Compound  Space group  Case  Method  Lattice thermal conductivity [W/(m K)]  Isotopically pure lattice thermal conductivity [W/(m K)]  Lattice thermal conductivity in 100 nm grains [W/(m K)]  Lattice thermal diffusivity [mm²/s]  Isochoric heat capacity [MJ/(m³ K)]  Heat capacity weighted anharmonic linewidth percent of frequency
UO3  P212121  at 600 K  r²SCAN  2.1  2.1  1.9  0.73  2.87  5.2
tricalcium tungstate (Ca₃WO₆)  No. 148  at 600 K  r²SCAN  3.4  3.4  2.6  1.2  2.78  4.1